Calculated properties

At the r2SCAN+rVV10 with HSE06 band edges level, interstitial Cu in ScI3 (R-3) (remark: further charges may be stable) shows a free-to-bound emission linewidth at 300 K (hole capture in charge state 0) of 0.34 eV. At the HSE level, a P dopant on a Se site in orthorhombic GeAsSe (#52) shows a free-to-bound emission linewidth at 300 K (hole capture in charge state -1) of 0.25 eV.